- CdB5O7F3 in Cmc21: r2SCAN shifted to the HSE06 gap refractive index n (λ → ∞) 1.57, ion-clamped dielectric constant 2.45, refractive index n (λ = 589 nm) 1.58, optical anisotropy Δn in the long-wavelength limit 0.063, optical birefringence at 589 nm 0.066, reciprocal dispersive power 86
- Tl₃La₂PuTe₆ in C2/m, no. 12: r2SCAN+rVV10 shifted to the HSE06 gap refractive index n (λ → ∞) 2.85, ion-clamped dielectric constant 8.13, refractive index n (λ = 589 nm) 3.17, optical anisotropy Δn in the long-wavelength limit 0.051, optical birefringence at 589 nm 0.133, E_onset (direct absorption, α = 1/μm) 1.58 eV
- CsNpPo₂ in P6₃/mmc, no. 194: r2SCAN+rVV10 shifted to the HSE06 gap refractive index n (λ → ∞) 2.62, ion-clamped dielectric constant 6.84, refractive index n (λ = 589 nm) 3.10, optical anisotropy Δn in the long-wavelength limit 0.247, optical birefringence at 589 nm 0.470, E_onset (direct absorption, α = 1/μm) 1.88 eV
- Sr₂AuP in R3̄m, no. 166: r2SCAN+rVV10 shifted to the HSE06 gap refractive index n (λ → ∞) 3.06, ion-clamped dielectric constant 9.39, refractive index n (λ = 589 nm) 3.54, optical anisotropy Δn in the long-wavelength limit 0.441, optical birefringence at 589 nm 0.189, E_onset (direct absorption, α = 1/μm) 1.05 eV
- C₁₂H₈FeN₁₀ in C2/m, no. 12: r2SCAN+rVV10 shifted to the HSE06 gap refractive index n (λ → ∞) 1.85, ion-clamped dielectric constant 3.43, refractive index n (λ = 589 nm) 1.93, optical anisotropy Δn in the long-wavelength limit 0.123, optical birefringence at 589 nm 0.231, reciprocal dispersive power 10
- C₅H₇CdCl₂N₃O₃ in P1̄, no. 2: r2SCAN+rVV10 shifted to the HSE06 gap refractive index n (λ → ∞) 1.80, ion-clamped dielectric constant 3.23, refractive index n (λ = 589 nm) 1.87, optical anisotropy Δn in the long-wavelength limit 0.346, optical birefringence at 589 nm 0.434, reciprocal dispersive power 12
- Sr₄Hf₃SnO₁₂ in P1̄, no. 2: r2SCAN shifted to the HSE06 gap refractive index n (λ → ∞) 1.94, ion-clamped dielectric constant 3.76, refractive index n (λ = 589 nm) 1.97, optical anisotropy Δn in the long-wavelength limit 0.009, optical birefringence at 589 nm 0.010, reciprocal dispersive power 45
- K₂Mg₂InCl₇ in I4/mmm, no. 139: r2SCAN+rVV10 shifted to the HSE06 gap refractive index n (λ → ∞) 1.76, ion-clamped dielectric constant 3.10, refractive index n (λ = 589 nm) 1.80, optical anisotropy Δn in the long-wavelength limit 0.005, optical birefringence at 589 nm 0.007, reciprocal dispersive power 30
- low-temperature germanium(IV) sulfide in Fdd2, no. 43: r2SCAN+rVV10 shifted to the HSE06 gap refractive index n (λ → ∞) 2.26, ion-clamped dielectric constant 5.10, refractive index n (λ = 589 nm) 2.36, optical anisotropy Δn in the long-wavelength limit 0.052, optical birefringence at 589 nm 0.064, reciprocal dispersive power 17 [experiment: refractive index = 2.25 (orthorhombic, single crystal, least principal value, yellow light)]
- pentahydrite (MgSO₄·5H₂O): r2SCAN+rVV10 shifted to the HSE06 gap refractive index n (λ → ∞) 1.50, ion-clamped dielectric constant 2.25, refractive index n (λ = 589 nm) 1.51, optical anisotropy Δn in the long-wavelength limit 0.018, optical birefringence at 589 nm 0.018, reciprocal dispersive power 91 [experiment: refractive index = 1.493 (pentahydrite, at 589 nm, greatest principal value)]
- C11H14ClN3O2S in P-1: r2SCAN+rVV10 shifted to the HSE06 gap refractive index n (λ → ∞) 1.80, ion-clamped dielectric constant 3.23, refractive index n (λ = 589 nm) 1.85, optical anisotropy Δn in the long-wavelength limit 0.436, optical birefringence at 589 nm 0.511, reciprocal dispersive power 20
- CuAuF₅ in C2/c, no. 15: r2SCAN+rVV10 shifted to the HSE06 gap refractive index n (λ → ∞) 1.75, ion-clamped dielectric constant 3.06, refractive index n (λ = 589 nm) 1.79, optical anisotropy Δn in the long-wavelength limit 0.243, optical birefringence at 589 nm 0.267, reciprocal dispersive power 25
- MgTiSiO₅ in P1, no. 1: r2SCAN shifted to the HSE06 gap refractive index n (λ → ∞) 1.93, ion-clamped dielectric constant 3.73, refractive index n (λ = 589 nm) 1.98, optical anisotropy Δn in the long-wavelength limit 0.154, optical birefringence at 589 nm 0.177, reciprocal dispersive power 27
- Rb₃YF₆ in Fm3̄m, no. 225: r2SCAN shifted to the HSE06 gap refractive index n (λ → ∞) 1.40, ion-clamped dielectric constant 1.97, refractive index n (λ = 589 nm) 1.41, reciprocal dispersive power 92, E_onset (direct absorption, α = 1/μm) 7.94 eV, calculated offset of the absorption onset above the band gap 0.07 eV
- CsCoF₃ in C2/m, no. 12: r2SCAN+U shifted to the HSE06 gap refractive index n (λ → ∞) 1.56, ion-clamped dielectric constant 2.44, refractive index n (λ = 589 nm) 1.57, optical anisotropy Δn in the long-wavelength limit 0.012, optical birefringence at 589 nm 0.014, reciprocal dispersive power 70
- HfGe2F8 in C2/m: r2SCAN+rVV10 shifted to the HSE06 gap refractive index n (λ → ∞) 1.64, ion-clamped dielectric constant 2.69, refractive index n (λ = 589 nm) 1.66, optical anisotropy Δn in the long-wavelength limit 0.046, optical birefringence at 589 nm 0.053, reciprocal dispersive power 41
- Cs₂KGa₉ in I4̄m2, no. 119: r2SCAN shifted to the HSE06 gap refractive index n (λ → ∞) 5.00, ion-clamped dielectric constant 25.0, refractive index n (λ = 589 nm) 5.01, optical anisotropy Δn in the long-wavelength limit 0.772, optical birefringence at 589 nm 1.345, E_onset (direct absorption, α = 1/μm) 0.77 eV
- C₂₄H₁₈Cu₂I₂N₄O₃ in C2, no. 5: r2SCAN+rVV10 shifted to the HSE06 gap refractive index n (λ → ∞) 1.98, ion-clamped dielectric constant 3.92, refractive index n (λ = 589 nm) 2.11, optical anisotropy Δn in the long-wavelength limit 0.304, optical birefringence at 589 nm 0.438, E_onset (direct absorption, α = 1/μm) 2.45 eV
- Rb₂MnGeBr₆ in Fm3̄m, no. 225: r2SCAN+U+rVV10 shifted to the HSE06 gap refractive index n (λ → ∞) 2.07, ion-clamped dielectric constant 4.27, refractive index n (λ = 589 nm) 2.19, reciprocal dispersive power 10, E_onset (direct absorption, α = 1/μm) 3.09 eV, calculated offset of the absorption onset above the band gap 0.33 eV
- ordered CuIn₀.₅Al₀.₅S₂ in I4̄, no. 82: r2SCAN shifted to the HSE06 gap refractive index n (λ → ∞) 2.50, ion-clamped dielectric constant 6.23, refractive index n (λ = 589 nm) 2.80, optical anisotropy Δn in the long-wavelength limit 0.014, optical birefringence at 589 nm 0.011, E_onset (direct absorption, α = 1/μm) 2.12 eV
- NaBaAlF₆ in Pna2₁, no. 33: r2SCAN shifted to the HSE06 gap refractive index n (λ → ∞) 1.42, ion-clamped dielectric constant 2.03, refractive index n (λ = 589 nm) 1.43, optical anisotropy Δn in the long-wavelength limit 0.007, optical birefringence at 589 nm 0.007, reciprocal dispersive power 110
- LiHgI₃ in Cmc2₁, no. 36: r2SCAN shifted to the HSE06 gap with spin–orbit coupling refractive index n (λ → ∞) 2.23, ion-clamped dielectric constant 4.95, refractive index n (λ = 589 nm) 2.42, optical anisotropy Δn in the long-wavelength limit 0.164, optical birefringence at 589 nm 0.210, E_onset (direct absorption, α = 1/μm) 2.45 eV
- RbBa₂Ni₂F₁₁ in I4/mmm, no. 139: r2SCAN+U shifted to the HSE06 gap refractive index n (λ → ∞) 1.56, ion-clamped dielectric constant 2.44, refractive index n (λ = 589 nm) 1.59, optical anisotropy Δn in the long-wavelength limit 0.071, optical birefringence at 589 nm 0.079, reciprocal dispersive power 26
- Y₄AlSbS₉ in Aea2, no. 41: r2SCAN shifted to the HSE06 gap refractive index n (λ → ∞) 2.60, ion-clamped dielectric constant 6.74, refractive index n (λ = 589 nm) 2.77, optical anisotropy Δn in the long-wavelength limit 0.118, optical birefringence at 589 nm 0.155, reciprocal dispersive power 12
- Tl₃TaSeS₃ in R3m, no. 160: r2SCAN+rVV10 shifted to the HSE06 gap refractive index n (λ → ∞) 2.66, ion-clamped dielectric constant 7.07, refractive index n (λ = 589 nm) 2.91, optical anisotropy Δn in the long-wavelength limit 0.040, optical birefringence at 589 nm 0.058, reciprocal dispersive power 7.8
- calcium orthovanadate in C2/m, no. 12: r2SCAN shifted to the HSE06 gap refractive index n (λ → ∞) 1.98, ion-clamped dielectric constant 3.90, refractive index n (λ = 589 nm) 2.02, optical anisotropy Δn in the long-wavelength limit 0.065, optical birefringence at 589 nm 0.069, reciprocal dispersive power 30 [experiment: Ca3V2O8 (R3c): refractive index = 1.89 (single crystal)]
- Cs2RbBiF6 in Fm-3m: r2SCAN shifted to the HSE06 gap with spin–orbit coupling refractive index n (λ → ∞) 1.55, ion-clamped dielectric constant 2.41, refractive index n (λ = 589 nm) 1.57, reciprocal dispersive power 40, E_onset (direct absorption, α = 1/μm) 5.33 eV, calculated offset of the absorption onset above the band gap 0.02 eV
- Ac₂MgTiS₆ in C2/m, no. 12: r2SCAN shifted to the HSE06 gap refractive index n (λ → ∞) 2.78, ion-clamped dielectric constant 7.70, refractive index n (λ = 589 nm) 3.46, optical anisotropy Δn in the long-wavelength limit 0.039, optical birefringence at 589 nm 0.342, E_onset (direct absorption, α = 1/μm) 1.96 eV
- Sr₂HoOsO₆ in C2/m, no. 12: r2SCAN shifted to the HSE06 gap refractive index n (λ → ∞) 2.15, ion-clamped dielectric constant 4.61, refractive index n (λ = 589 nm) 2.27, optical anisotropy Δn in the long-wavelength limit 0.049, optical birefringence at 589 nm 0.093, E_onset (direct absorption, α = 1/μm) 2.84 eV
- ordered Ba₀.₅Sr₀.₅TiO₃ in P4/mmm, no. 123: r2SCAN shifted to the HSE06 gap refractive index n (λ → ∞) 2.27, ion-clamped dielectric constant 5.13, refractive index n (λ = 589 nm) 2.36, optical anisotropy Δn in the long-wavelength limit 0.002, optical birefringence at 589 nm 0.003, reciprocal dispersive power 17 [experiment: Ba0.5Sr0.5TiO3 (alloy, Pm-3m): refractive index = 2.37 (film, at 600 nm, 298 K), electronic permittivity = 5.48 (298 K, square of refractive index, film deposited at 50% OMR, refractive index squared)]
- CaNb2O6 in C2/m: r2SCAN shifted to the HSE06 gap refractive index n (λ → ∞) 2.00, ion-clamped dielectric constant 4.00, refractive index n (λ = 589 nm) 2.04, optical anisotropy Δn in the long-wavelength limit 0.149, optical birefringence at 589 nm 0.162, reciprocal dispersive power 34 [experiment: CaNb2O6 (fersmite, Pbcn): refractive index = 2.07 (at 589 nm, least principal value, natural mineral, about 6 wt% rare-earth oxides and 2 wt% TiO2)]
- KTlGa₂Cl₈ in R3̄, no. 148: r2SCAN+rVV10 shifted to the HSE06 gap refractive index n (λ → ∞) 1.73, ion-clamped dielectric constant 2.98, refractive index n (λ = 589 nm) 1.75, optical anisotropy Δn in the long-wavelength limit 0.008, optical birefringence at 589 nm 0.008, reciprocal dispersive power 39